When Zn2AuBa (R3m) is calculated with r2SCAN, the interband ε_2 at 3 eV is 5.1 and the interband ε_2 at 5 eV is 4.2.

When Al2Ag3Sr (P6/mmm) is calculated with SCAN (remark: doubtful: it includes the strain energy of another functional's geometry), the formation energy per atom is -0.3 eV per atom.

We ran MACE-MPA-0 (machine-learned potential) on SnCu2BaGe (I4mm) (ε_biax = +2.4% in the (001) plane) and found that its V/N is 23 Å³/atom.

We ran r²SCAN+D3(BJ)-ATM on the (101) surface of Cu2ZrF8 (I422) (9.4 Å film) and found that its net magnetization is 0.2 μB per atom.

When AgTa2S4 (P3m1) is calculated with r²SCAN+rVV10, the Ag 4d orbital occupancy per atom is 9.8, the occupied Ag 4d band center relative to the Fermi level is -4.66 eV, the Ta 5d orbital occupancy per atom is 3.9, the S 3p orbital occupancy per atom is 4.5 and the occupied S 3p band center relative to the Fermi level is -3.97 eV.

We ran HSE06 with spin–orbit coupling on electrons in stannite CuZn2GaSe4 (I-42m) and found that its S (300 K, doping 1e+18 cm⁻³) is -234 uV/K, its S (300 K, doping 1e+19 cm⁻³) is -82 uV/K and its S (300 K, doping 1e+20 cm⁻³) is -22 uV/K.

We ran r2SCAN on PaCs2Te3O12 (R-3m) and found that its D(E_F) is 0.082 per eV per atom.

We ran r2SCAN on YTaON2 (Pnma) and found that its energy offset between the first and second valence bands is 0.00 eV.

We ran r²SCAN+rVV10 and r²SCAN on P2TeSe6 (R3) and found that its phonon frequency ω of the mode with the highest Raman intensity is 142 1/cm, its percentage of the total Raman spectral area in the strongest line is 33, its Raman efficiency of the strongest peak is 22000 ×10⁻⁹ per cm per sr, its total Raman scattering efficiency S is 68000 ×10⁻⁹ per cm per sr and its average high-frequency dielectric constant ε_∞ is 10.29.

When Au8ZnGe2 (C2/m) is calculated with r2SCAN, the V/N is 19 Å³/atom.

When MoZr2Ge2 (P4/mbm) is calculated with r2SCAN, the Poisson's ratio (Voigt–Reuss–Hill average) is 0.308.

When Co (Im-3m) is calculated with r2SCAN, the magnetisation μ_0M is 2.04 T and the DOS spin polarization at E_F is -72 %. When Co (bcc, Im-3m) is measured, the saturation magnetisation is 0.901 T (1.1 nm film on GaAs(001)).